DFT-r2SCAN run on LaEuRu4Si4 (space group P4/mmm, no. 123), europium-151 Mössbauer spectra finished: chemical isomer shift of europium with respect to EuF3 = -6.4 mm/s, Eu quadrupole coupling constant = -23.74 mm/s, electric field gradient V_zz at Eu = -18.9 ×10²¹ V/m², asymmetry parameter η of the Eu EFG tensor = 0.00